Calculated properties

* MgZr4C2N3 (space group P3m1): r2SCAN magnetic moment 0.00 μB/formula unit